Calculated properties

TiSnS2Se2 (No. 156), neutral point defect V_{S} (site 3 of 4), 48-atom supercell / HSE06+D3(BJ) / calculated gap between filled and empty levels 0.000 eV
Ca6Sn2O (No. 225), point defect Mn_{Sn}, site fraction 1/8 / optPBE-vdW (remark: doubtful: the moment doesn't fit the electron count, so bands are partly filled on this k-mesh) / calculated gap between filled and empty levels 0.000 eV
Sn3Ge12Si (P3m1) / vdW-DF-cx / calculated gap between filled and empty levels 0.000 eV
Zn2Sn2AsSb3 (No. 5), point defect Te_{Sb} (site 1 of 2), site fraction 1/12 / LDA / calculated gap between filled and empty levels 0.000 eV
Sr2PbSnO6 (No. 14) / WC / calculated gap between filled and empty levels 1.099 eV
thortveitite-type Sc2Ge2O7, point defect Pd_{Ge}, site fraction 1/6 / GGA-PBEsol / calculated gap between filled and empty levels 0.460 eV
Cd5ZnSe2Te4 (No. 156), point defect As_{Te} (site 2 of 4), site fraction 1/16 / HSE / calculated gap between filled and empty levels 0.000 eV
NaVF4 (No. 14), point defect O_{F} (site 3 of 4), site fraction 1/32 / B3LYP / calculated gap between filled and empty levels 2.424 eV / net spin moment of the cell 15 μB / largest spin moment on one atom 1.618 μB
InGa3TeSe3 (No. 1), neutral point defect V_{Ga} (site 1 of 6), 32-atom supercell / HSE06+D3(BJ) / calculated gap between filled and empty levels 0.000 eV
PtPd12Sn3 (No. 123) / LDA / calculated gap between filled and empty levels 0.000 eV
Hg2Zn3SeTe4 (No. 8), point defect S_{Te} (site 3 of 4), site fraction 1/12 / GGA-PBEsol / calculated gap between filled and empty levels 0.000 eV
1T-PtS2, point defect Nb_{Pt}, site fraction 1/9 / HSE / calculated gap between filled and empty levels 0.650 eV / net spin moment of the cell 1 μB / largest spin moment on one atom 0.653 μB